{"compound": "C18H12AgS12", "space_group": "P-1", "method": "rVV10", "conventional cell volume [Å³]": 553.6, "number of formula units Z": 1}
{"compound": "AgAlSSe", "space_group": "I212121", "method": "PET-OMAD-S (machine-learned potential)", "conventional cell volume (16 atoms) [Å³]": 356.4}
{"compound": "Nb2VAu9", "space_group": "P-3m1", "method": "HSE06", "remark": "doubtful", "conventional cell volume (12 atoms) [Å³]": 214.8}
{"compound": "K4OCl2", "space_group": "I4/mmm", "method": "PBEsol", "conventional cell volume (14 atoms) [Å³]": 404.6, "volume per atom [Å³]": 28.90}
{"compound": "RhAg4Zn5 intermetallic", "space_group": "P4/mmm", "method": "r²SCAN", "conventional cell volume (Z = 1) [Å³]": 150.7}
{"compound": "Fe7Pt2Ni5 intermetallic", "space_group": "P4/mmm", "method": "PBEsol", "conventional cell volume [Å³]": 163.7, "number of atoms in the cell": 14, "volume per atom [Å³]": 11.70}
{"compound": "LiGaSi", "space_group": "F-43m", "method": "r²SCAN", "conventional cell volume [Å³]": 201.0, "number of formula units Z": 4}
{"compound": "Zn4Si2O7(OH)2·H2O", "space_group": "Imm2", "method": "r²SCAN", "conventional cell volume [Å³]": 460.0, "number of atoms in the cell": 40, "volume per atom [Å³]": 11.50}
{"compound": "Au2Se3Si", "space_group": "Cmc21", "method": "PET-OMAD-S (machine-learned potential)", "conventional cell volume (24 atoms) [Å³]": 593.8}
{"compound": "InGa2As3", "space_group": "C222", "method": "PET-MAD-S 1.6+D3(BJ) (machine-learned potential)", "conventional cell volume [Å³]": 581.8, "number of atoms in the cell": 24}
{"compound": "potassium tungsten oxide (KWO3)", "space_group": "Pm-3m", "method": "r²SCAN", "conventional cell volume [Å³]": 60.40, "number of atoms in the cell": 5}
{"compound": "NaAu2Tl intermetallic", "space_group": "Cmcm", "method": "r²SCAN", "conventional cell volume (Z = 4) [Å³]": 393.1}
{"compound": "hafnium tin sulfide (HfSn2S6)", "space_group": "R-3", "method": "PET-OMat-S+D3(BJ) (machine-learned potential)", "conventional cell volume (hexagonal axes) [Å³]": 603.8, "number of atoms in the cell": 27, "volume per atom [Å³]": 22.36}
{"compound": "GeS5Sc7", "space_group": "Cmcm", "method": "r2SCAN+rVV10", "conventional cell volume (Z = 4) [Å³]": 956.3}
{"compound": "Ti", "space_group": "Im-3m", "method": "PBEsol", "conventional cell volume (2 atoms) [Å³]": 32.99}
{"compound": "La3Mg4Tb", "space_group": "P4/mmm", "method": "HSEsol", "conventional cell volume [Å³]": 239.0, "number of formula units Z": 1}
{"compound": "YCuAl intermetallic", "space_group": "P-62m", "method": "r²SCAN", "conventional cell volume [Å³]": 171.1, "number of formula units Z": 3}
{"compound": "InSn2 intermetallic", "space_group": "P2", "method": "PBEsol", "conventional cell volume [Å³]": 320.3, "number of atoms in the cell": 12, "volume per atom [Å³]": 26.69}
{"compound": "Ge5Si4Sn", "space_group": "Imm2", "method": "HSE06", "conventional cell volume [Å³]": 453.0, "number of formula units Z": 2, "volume per atom [Å³]": 22.65}
{"compound": "TiMoPt4", "space_group": "F-43m", "method": "EAM (force field)", "conventional cell volume [Å³]": 386.1, "number of atoms in the cell": 24, "volume per atom [Å³]": 16.09}
{"compound": "B2 HfOs", "method": "r²SCAN", "conventional cell volume (2 atoms) [Å³]": 34.14}
{"compound": "Pd5Pt6Sb", "space_group": "Immm", "method": "r²SCAN", "conventional cell volume (24 atoms) [Å³]": 371.3}
{"compound": "MoRu3Al2", "space_group": "Cmmm", "method": "PET-OMat-S (machine-learned potential)", "conventional cell volume (Z = 2) [Å³]": 168.7}
{"compound": "Zn2HgSe2Te", "space_group": "Cm", "method": "HSE06", "conventional cell volume (Z = 2) [Å³]": 324.4, "volume per atom [Å³]": 27.03}